Computed values

1. titanium silicide (Ti2Si5) (P-4m2): r²SCAN unit cell volume 104.9 Å³, number of formula units Z 1, volume per atom 14.98 Å³
2. strontium zinc oxide (SrZnO2) (R-3m): r²SCAN volume of the conventional unit cell (hexagonal axes) 225.1 Å³, number of atoms in the cell 12
3. Zr2Al5Si (P-4m2): r²SCAN unit cell volume 135.4 Å³, number of formula units Z 1
4. Pb3SnSe2Te2 (Cm): PBEsol cell volume V (16 atoms) 484.2 Å³
5. Li-Ir-Al compound LiIrAl2 (Fm-3m): PBEsol unit cell volume 216.7 Å³, number of atoms in the cell 16
6. scandium mercury indium carbide (ScHgInC2) (P-4m2): PET-OMAD-S (machine-learned potential) unit-cell volume (5 atoms) 87.14 Å³
7. Sr2Mg2Bi3 (C2/m): r2SCAN+rVV10 cell volume V (28 atoms) 917.3 Å³
8. Sr2InSbO6 (P4/mmm): PBEsol conventional cell volume 137.1 Å³, number of atoms in the cell 10, volume per atom 13.71 Å³
9. lanthanum zirconium titanium germanide (La2ZrTiGe2) (P-4m2): PBEsol unit cell volume (6 atoms) 140.4 Å³
10. Sc6InAlN8 (R3m): PBEsol cell volume V (hexagonal axes) 526.6 Å³, number of formula units Z 3
11. indium gallium aluminum oxide (InGaAl2O6) (R3): RPBE volume of the unit cell (hexagonal axes, 30 atoms) 310.7 Å³, volume per atom 10.36 Å³
12. Mg2STe (R3m): PBEsol unit cell volume (hexagonal axes) 661.6 Å³, number of formula units Z 6
13. scandium yttrium oxide (ScYO3) (P3m1): PBE unit cell volume 62.91 Å³, number of atoms in the cell 5
14. Tl2WCl6 (Fm-3m): PBEsol unit-cell volume 904.8 Å³, number of formula units Z 4
15. Hf-Pt-Ga compound HfPtGa2 (Cmcm): HSE06 unit cell volume 266.3 Å³, number of formula units Z 4
16. Al4N3P (P-43m): LDA unit cell volume 99.01 Å³, number of atoms in the cell 8